Calculated properties

| Compound | Space group | Theory | Result |
|---|---|---|---|
| Zn2RuGa3 | R-3m | r²SCAN | unit cell volume (hexagonal axes) 279.9 Å³; number of atoms in the cell 18 |
| Cu3SiS4 | Pmn21 | r²SCAN | unit cell volume (16 atoms) 278.7 Å³ |
| HfZr4N4 | I4/m | PET-OMat-S (machine-learned potential) | unit cell volume (Z = 2) 241.5 Å³ |
| MnGa15As15Se | Cm, monoclinic | r²SCAN | unit cell volume 1469 Å³; number of atoms in the cell 64; volume per atom 22.96 Å³ |
| Nb4Ru5Al | P4/mmm, tetragonal | r²SCAN | unit cell volume (10 atoms) 153.2 Å³; volume per atom 15.32 Å³ |
| LiFeSi2O6 | P2_1, monoclinic | r2SCAN+U | unit cell volume (80 atoms) 2106 Å³ |
| LaMoSbO6 | P312, trigonal | PBE0 | unit cell volume 130.2 Å³; number of formula units Z 1 |
| Ti2Si | I4/mcm | MS1 | unit cell volume (Z = 4) 186.6 Å³; volume per atom 15.55 Å³ |
| W3MoSe8 | P-6m2 | PET-OMat-S+D3(BJ) (machine-learned potential) | unit cell volume (12 atoms) 239.3 Å³ |
| BaIBr | Pnma, orthorhombic | r²SCAN | unit cell volume 455.4 Å³; number of atoms in the cell 12; volume per atom 37.95 Å³ |
| Ti2W2CN | Imm2, orthorhombic | GGA-PBEsol | unit cell volume (12 atoms) 145.2 Å³; volume per atom 12.10 Å³ |
| BiInTe3 | P2_1/m, monoclinic | PET-OMat-S+D3(BJ) (machine-learned potential) | unit cell volume (10 atoms) 377.0 Å³ |